At the r2SCAN+SOC level, TaPt in #51 shows a unit-cell volume (4 atoms) of 64.60 Å³.
According to r2SCAN+rVV10, Y4C2I5 in #12 has a volume of the unit cell (Z = 2) of 624.8 Å³.
According to r2SCAN+rVV10, RbW2SbO8 in #9 has a unit cell volume of 668.6 Å³ and a number of formula units Z of 4.
At the HSE06+D3 level, ordered CdTe0.5Se0.25S0.25 in #121 shows a unit cell volume of 473.4 Å³, a number of atoms in the cell of 16 and a volume per atom of 29.59 Å³.
At the MS2 level, MnP-type nickel monosilicide shows a conventional cell volume of 93.80 Å³, a number of atoms in the cell of 8 and a volume per atom of 11.73 Å³.
At the r2SCAN meta-GGA level, Nb3PdB6 in #59 shows a cell volume of 197.6 Å³ and a number of formula units Z of 2.
According to MACE-MPA-0 (machine-learned potential), Cu3Sb2P4 in P-43m has a volume of the unit cell (Z = 1) of 194.0 Å³ and a volume per atom of 21.55 Å³.
At the r2SCAN+rVV10 level, Hf6PtC4 in #63 shows a unit-cell volume of 636.2 Å³ and a number of formula units Z of 4.
At the DFT (PBE) level, Co in Fm-3m shows a conventional cell volume of 43.54 Å³, a number of atoms in the cell of 4 and a volume per atom of 10.89 Å³.
According to rigid-ion Morse (force field), ZnTiO3 in Pnma has a unit-cell volume of 199.9 Å³, a number of formula units Z of 4 and a volume per atom of 9.994 Å³.
At the DFT (PBEsol) level, TaVSe2 in #166 (remark: doubtful) shows a unit cell volume (hexagonal axes, Z = 3) of 193.7 Å³ and a volume per atom of 16.14 Å³.
According to r2SCAN+rVV10, AgSbTe2 in R-3m has a unit cell volume (hexagonal axes, 12 atoms) of 334.7 Å³.
According to r2SCAN+rVV10, CuInTe2 in Pmc21 has a volume of the unit cell (8 atoms) of 238.6 Å³.
At the r2SCAN meta-GGA level, YScBN3 in P3m1 shows a cell volume V of 62.86 Å³ and a number of formula units Z of 1.
According to DFT (PBEsol), rock-salt zirconium nitride in #225 has a unit cell volume of 94.27 Å³ and a number of atoms in the cell of 8.
At the HSE06 hybrid DFT level, ordered PbHg0.5Zn0.5Se2 in #6 shows a unit-cell volume (8 atoms) of 258.1 Å³.
According to DFT (PBE), NbRu4MoC6 in P-6m2 has a volume of the unit cell of 122.8 Å³ and a number of formula units Z of 1.
According to r2SCAN meta-GGA, fluorite-type purple plague has a unit cell volume (Z = 4) of 217.1 Å³.
According to HSE06 hybrid DFT, ZrNb3O6 in #148 has a cell volume (hexagonal axes) of 834.6 Å³, a number of atoms in the cell of 60 and a volume per atom of 13.91 Å³.
According to r2SCAN meta-GGA, NpRh2Cu in #123 has a volume of the unit cell (4 atoms) of 63.64 Å³.
According to r2SCAN meta-GGA, Mn3As2 in #72 has a cell volume (20 atoms) of 416.2 Å³.
According to DFT (PBEsol), MgTaIr2 in P4/mmm has a unit cell volume of 61.69 Å³ and a number of atoms in the cell of 4.
At the rev-vdW-DF2 level, germanium monoxide in #129 shows a unit cell volume of 57.09 Å³, a number of formula units Z of 2 and a volume per atom of 14.27 Å³.
According to DFT-LDA, LaYSc2O6 in #8 has a cell volume V (20 atoms) of 253.8 Å³.